rhombohedral PbCO$_3$ (R3m, no. 160), gap: HSE06, wavelength: 589, thickness: 500
functional: PBE with spin-orbit coupling, by independent particles and with the shift to HSE06's gap
electronic permittivity by independent particles with spin-orbit coupling: 4.22

chalcopyrite In$_{0.5}$Ga$_{0.5}$P, gap: HSE06, wavelength: 1550, thickness: 500
functional: PBE with spin-orbit coupling, by independent particles and with the shift to HSE06's gap
electronic permittivity by independent particles with spin-orbit coupling: 9.40